Computed values

gadolinium uranium nitride (Gd4UN5) (No. 87) by r2SCAN => formation energy from the elements -1.76 eV per atom
strontium thulium silicide (Sr3Tm2Si5) (No. 11) by r2SCAN => formation energy from the elements -0.63 eV per atom
Sc2HfRu2 (Cmmm) by r2SCAN => formation energy from the elements -0.58 eV per atom
ordered MgPbAs0.5P1.5 (No. 5) by r2SCAN+rVV10 => formation energy from the elements -0.20 eV per atom
MoBO3 (R-3c) by r2SCAN+U => formation energy from the elements -2.38 eV per atom
Zr2MnIn (P4/mmm) by LDA (remark: doubtful: it includes the strain energy of another functional's geometry) => formation energy from the elements -0.22 eV per atom
Cu4VO4 (Immm) by HSE06 => formation energy from the elements -1.13 eV per atom
Y8P3S4 (No. 12) by r2SCAN => formation energy from the elements -2.00 eV per atom